{"compound": "GeBiSbTe4", "system": "two-dimensional crystal", "method": "HSE06", "calculated band gap [eV]": 0.6}